DFT results

With r²SCAN, we obtain for tetragonal CaCu₉Ga₄ (I4/mcm) a unit cell volume (Z = 4) of 789.6 Å³. Calculations on orthorhombic SnGe₉ (Imm2) with GFN1-xTB (tight binding) yield a unit cell volume of 499.8 Å³ and a number of formula units Z of 2. Calculations on orthorhombic Hf₂NTe (Pmm2) with LDA yield a unit cell volume (4 atoms) of 67.66 Å³. Calculations on triclinic LaBi₇Zn₁₆V₈O₄₈ (P1) with r²SCAN yield a unit cell volume of 1041 Å³ and a number of atoms in the cell of 80. Calculations on Sc2YN3 (P-3m1) with PET-OMAD-S (machine-learned potential) yield a unit cell volume (6 atoms) of 73.00 Å³. Calculations on InYSe2 (Cccm) with r²SCAN yield a unit cell volume of 420.4 Å³ and a number of formula units Z of 4. With r²SCAN+U, we obtain for Na2CePuBr8 (P2/m) a unit cell volume (12 atoms) of 416.4 Å³. With GGA-PBE, we obtain for ScBN2 (C2/m) a unit cell volume (16 atoms) of 150.3 Å³ and a volume per atom of 9.396 Å³. With r²SCAN, we obtain for orthorhombic CuMg₂InSe₄ (Pmn2₁) a unit cell volume of 407.5 Å³ and a number of formula units Z of 2. With r²SCAN+rVV10, we obtain for orthorhombic LuMoN₃ (Pna2₁) a unit cell volume (20 atoms) of 232.8 Å³. With r²SCAN, we obtain for tetragonal CaZnSbF (P4/nmm) a unit cell volume of 159.4 Å³, a number of formula units Z of 2 and a volume per atom of 19.93 Å³. With GGA-PBEsol, we obtain for tetragonal KEuHfNbO₆ (P4/nmm) a unit cell volume (20 atoms) of 264.9 Å³. Calculations on Al2SiO4F2 (P21/m) with GGA-PBE yield a unit cell volume of 184.0 Å³, a number of formula units Z of 2 and a volume per atom of 10.22 Å³. Calculations on Mn2SbAs (P-6m2) with GGA-PBE yield a unit cell volume of 72.54 Å³ and a number of formula units Z of 1. Calculations on cubic Li₂CdPb (Fm3̄m) with MACE-MPA-0 (machine-learned potential) yield a unit cell volume (Z = 4) of 327.9 Å³. Calculations on tetragonal PtCuZn₂ (P4/mmm) with r²SCAN yield a unit cell volume of 53.60 Å³, a number of atoms in the cell of 4 and a volume per atom of 13.40 Å³.